{"compound": "TiPd2Cd", "space_group": "P4/mmm", "method": "PET-OMat-S (machine-learned potential)", "unit cell volume [Å³]": 66.98, "number of atoms in the cell": 4, "volume per atom [Å³]": 16.74}
{"compound": "ScV2O6", "space_group": "Cm", "method": "r²SCAN+U", "unit cell volume [Å³]": 240.5, "number of formula units Z": 2}
{"compound": "Ba2Mg4PtHg3", "space_group": "P4mm", "method": "DFT-r2SCAN", "unit cell volume (Z = 1) [Å³]": 267.9, "volume per atom [Å³]": 26.79}
{"compound": "TaPt2", "space_group": "I4/mmm", "method": "DFT-r2SCAN", "unit cell volume (Z = 2) [Å³]": 96.93}
{"compound": "Cd3Zn2TeSe4", "space_group": "C2", "method": "r²SCAN+rVV10", "unit cell volume [Å³]": 538.8, "number of atoms in the cell": 20}
{"compound": "Ca2Ge2Bi", "space_group": "Cmmm", "method": "r²SCAN+rVV10", "unit cell volume (10 atoms) [Å³]": 256.2}
{"compound": "zircon-type ZrSiO4", "method": "PBE0", "unit cell volume (Z = 4) [Å³]": 261.1, "volume per atom [Å³]": 10.88}
{"compound": "GeS2", "space_group": "P3121", "method": "HISS", "unit cell volume [Å³]": 206.4, "number of formula units Z": 3, "volume per atom [Å³]": 22.93}
{"compound": "Pb2SnSe2Te", "space_group": "P-3m1", "method": "HISS", "unit cell volume (6 atoms) [Å³]": 180.4, "volume per atom [Å³]": 30.06}
{"compound": "In2B2N3As", "space_group": "Cm", "method": "PET-MAD-S 1.6 (machine-learned potential)", "unit cell volume [Å³]": 203.6, "number of atoms in the cell": 16, "volume per atom [Å³]": 12.73}
{"compound": "TiVW", "space_group": "P3m1", "method": "DFT-r2SCAN", "unit cell volume [Å³]": 46.14, "number of formula units Z": 1, "volume per atom [Å³]": 15.38}
{"compound": "CoMgCr4O8", "space_group": "F-43m", "method": "DFT-PBEsol", "remark": "not the ground state", "unit cell volume [Å³]": 574.2, "number of formula units Z": 4}
{"compound": "Ta2MnPd9", "space_group": "I4/mmm", "method": "DFT-r2SCAN", "remark": "not the ground state", "unit cell volume (Z = 4) [Å³]": 724.2}
{"compound": "BaTiIrIn", "space_group": "F-43m", "method": "DFT-r2SCAN", "unit cell volume [Å³]": 342.8, "number of formula units Z": 4}
{"compound": "YOCl", "space_group": "P4/nmm", "method": "DFT (LDA)", "unit cell volume (6 atoms) [Å³]": 95.00}
{"compound": "Co2GeSi", "space_group": "Pmn2_1", "method": "PET-OMat-S (machine-learned potential)", "unit cell volume [Å³]": 100.0, "number of formula units Z": 2, "volume per atom [Å³]": 12.50}
{"compound": "ordered Si0.25Ge0.75", "space_group": "I-42d", "method": "GFN1-xTB (tight binding)", "unit cell volume [Å³]": 379.6, "number of atoms in the cell": 16}
{"compound": "ZrNbO4", "space_group": "P-4m2", "method": "SevenNet-0 (machine-learned potential)", "unit cell volume [Å³]": 68.44, "number of atoms in the cell": 6, "volume per atom [Å³]": 11.41}
{"compound": "BeZnPb2As4", "space_group": "Fmm2", "method": "PET-MAD-S 1.6 (machine-learned potential)", "unit cell volume [Å³]": 804.8, "number of formula units Z": 4}
{"compound": "PtTiF7", "space_group": "P2/c", "method": "r²SCAN+rVV10", "unit cell volume [Å³]": 480.6, "number of formula units Z": 4}
{"compound": "Ruddlesden-Popper Sr2MnO4", "method": "DFT-r2SCAN", "unit cell volume [Å³]": 178.6, "number of atoms in the cell": 14}
{"compound": "Ba3MnSe5", "space_group": "P63/m", "method": "r²SCAN+rVV10", "unit cell volume [Å³]": 521.5, "number of atoms in the cell": 18}
{"compound": "ZnSc2Se4", "space_group": "Fd-3m", "method": "DFT-r2SCAN", "unit cell volume (Z = 8) [Å³]": 1331}
{"compound": "GeSi2O6", "space_group": "C2", "method": "DFT-PBEsol", "unit cell volume (Z = 2) [Å³]": 235.5, "volume per atom [Å³]": 13.08}
{"compound": "Hf2Ta2NbC5", "space_group": "R-3m", "method": "DFT-PBE", "unit cell volume (hexagonal axes, Z = 3) [Å³]": 347.1}
{"compound": "TaWO5", "space_group": "C2/c", "method": "DFT-r2SCAN", "unit cell volume (28 atoms) [Å³]": 339.1}
{"compound": "PbGeBr6", "space_group": "P312", "method": "PBE+D3(BJ)", "unit cell volume (Z = 1) [Å³]": 278.0, "volume per atom [Å³]": 34.75}
{"compound": "Pd2Ge2TeSe", "space_group": "P2_1", "method": "DFT-PBEsol", "unit cell volume [Å³]": 233.7, "number of formula units Z": 2}
{"compound": "MgIn2ZnSn2", "space_group": "Ibam", "method": "r²SCAN+D3(BJ)", "unit cell volume [Å³]": 576.3, "number of atoms in the cell": 24}
{"compound": "ZnRhTe", "space_group": "P-3m1", "method": "r²SCAN+D4", "unit cell volume (Z = 2) [Å³]": 113.9}
{"compound": "C4H21NO6", "space_group": "P2_1/m", "method": "r²SCAN+D3(BJ)", "remark": "doubtful: two programs disagree under rVV10", "unit cell volume [Å³]": 486.7, "number of atoms in the cell": 64}
{"compound": "Zr3GeO8", "space_group": "Cmmm", "method": "DFT-PBEsol", "unit cell volume (Z = 2) [Å³]": 285.1}